Simulation summary

| Compound | Symmetry | Functional | Remark | Result | experiment |
|---|---|---|---|---|---|
| C3H4N2S | Pbca | r2SCAN+rVV10 | - | distance to the convex hull 178 meV/atom; E_coh per atom 4.56 eV per atom; crystal density 1.62 g/cc | - |
| K3ErBi2Te6 | C2/m | r2SCAN+rVV10 | 4f levels left out | distance to the convex hull 3 meV/atom; crystal density 5.69 g/cc; energy of formation including the spin-orbit interaction -0.985 eV per atom | - |
| Li2CrO3 | C2/c | r2SCAN+U | - | distance to the convex hull 3 meV/atom; crystal density 3.19 g/cc | - |
| CsLiSnSe2 | C2/m | r2SCAN+rVV10 | - | distance to the convex hull 73 meV/atom; E_coh per atom 3.31 eV per atom; crystal density 4.18 g/cc; energy of formation including the spin-orbit interaction -1.049 eV per atom | - |
| Mg3PuN4 | P2/c | DFT (r2SCAN) | - | distance to the convex hull 43 meV/atom; E_coh per atom 4.48 eV per atom; crystal density 6.83 g/cc; energy of formation including the spin-orbit interaction -1.100 eV per atom | - |
| CsScV2O7 | C2 | DFT (r2SCAN) | - | distance to the convex hull 57 meV/atom; E_coh per atom 5.92 eV per atom; crystal density 3.16 g/cc | - |
| SrHfO3 (strontium hafnate) | P4mm | DFT (r2SCAN) | - | distance to the convex hull 39 meV/atom; E_coh per atom 6.95 eV per atom; crystal density 7.47 g/cc; energy of formation including the spin-orbit interaction -3.612 eV per atom | SrHfO3 (monoclinic): formation enthalpy = -1783.6 kJ/mol (298 K); SrHfO3 (orthorhombic perovskite, Pnma): density = 7.6 g/cm³ |
| AgF (silver fluoride) | P63/mmc | DFT (r2SCAN) | - | distance to the convex hull 0.0 meV/atom; E_coh per atom 3.03 eV per atom; crystal density 7.43 g/cc | AgF (NaCl type, Fm-3m): cohesive energy = 135.5 kcal/mol; AgF (rock salt (B1), Fm-3m): density = 7.076 g/cm³ |
| FrNdSe2 | R-3m | r2SCAN+rVV10 | 4f levels left out | distance to the convex hull 0.0 meV/atom; crystal density 6.23 g/cc; energy of formation including the spin-orbit interaction -1.982 eV per atom | - |
| ordered Ga0.5Al0.5S | C2/c | r2SCAN+rVV10 | - | distance to the convex hull 167 meV/atom; E_coh per atom 4.05 eV per atom; crystal density 2.86 g/cc | - |
| Sr2ZnO2Br2 | I4/mmm | r2SCAN+rVV10 | - | distance to the convex hull 5 meV/atom; E_coh per atom 4.45 eV per atom; crystal density 5.25 g/cc | - |
| Mg30AlTiO32 | P4/mmm | r2SCAN+U | - | distance to the convex hull 47 meV/atom; crystal density 3.66 g/cc | - |
| Cs4CaCd3Br12 | Im-3m | r2SCAN+rVV10 | - | distance to the convex hull 15 meV/atom; E_coh per atom 3.03 eV per atom; crystal density 4.58 g/cc | - |
| AgMg3(CO3)4 | C2 | DFT (r2SCAN) | - | distance to the convex hull 22 meV/atom; E_coh per atom 5.49 eV per atom; crystal density 3.46 g/cc | - |
| Mn2AlCr3S8 | R-3m | DFT (r2SCAN) | - | distance to the convex hull 0.0 meV/atom; E_coh per atom 4.30 eV per atom; crystal density 3.53 g/cc | - |
| Ra3Cr2H12 | P-3m1 | DFT (r2SCAN) | - | distance to the convex hull 0.0 meV/atom; E_coh per atom 2.71 eV per atom; crystal density 5.17 g/cc; energy of formation including the spin-orbit interaction -0.390 eV per atom | - |
| FrPu2Cl6 | C2/m | r2SCAN+U | - | distance to the convex hull 12 meV/atom; crystal density 4.23 g/cc | - |
| FrAuH3 | I4/mmm | DFT (r2SCAN) | - | distance to the convex hull 0.0 meV/atom; crystal density 7.07 g/cc; energy of formation including the spin-orbit interaction -0.241 eV per atom | - |
| Mg3FeAl12Si4O24(BO3)4 | Pm | r2SCAN+U | - | distance to the convex hull 0.0 meV/atom; crystal density 3.00 g/cc | - |
| C7H9N | Fdd2 | r2SCAN+rVV10 | - | distance to the convex hull 123 meV/atom; E_coh per atom 4.77 eV per atom; crystal density 1.17 g/cc | - |
| Nb2Ir2GaBi | I-42d | DFT (r2SCAN) | - | distance to the convex hull 30 meV/atom; E_coh per atom 5.86 eV per atom; crystal density 12.02 g/cc; energy of formation including the spin-orbit interaction -0.453 eV per atom | - |
| InAsSe3 | Cmc21 | r2SCAN+rVV10 | - | distance to the convex hull 4 meV/atom; E_coh per atom 3.16 eV per atom; crystal density 5.74 g/cc | - |
| Rb2TcI2Cl4 | I4/mmm | r2SCAN+rVV10 | - | distance to the convex hull 22 meV/atom; E_coh per atom 3.29 eV per atom; crystal density 3.89 g/cc; energy of formation including the spin-orbit interaction -1.452 eV per atom | - |
| MgHf2O5 | Cmcm | DFT (r2SCAN) | - | distance to the convex hull 42 meV/atom; E_coh per atom 7.13 eV per atom; crystal density 7.23 g/cc; energy of formation including the spin-orbit interaction -3.550 eV per atom | - |